Computed values

Q: What does r2SCAN+rVV10 give for C15 RbBi2?
A: The mean atomic volume is 36.3 Å³ per atom.

Q: What does MACE-MPA-0 (machine-learned potential) give for TlCu3O2 [P-3m1]?
A: The mean atomic volume is 17.6 Å³ per atom.

Q: What does DFT-r2SCAN give for Ca4MgSn3 intermetallic [I4/mcm]?
A: The mean atomic volume is 28.6 Å³ per atom.

Q: What does PET-OMat-S (machine-learned potential) give for Sc2HfIn [P4/mmm]?
A: The mean atomic volume is 23.0 Å³ per atom.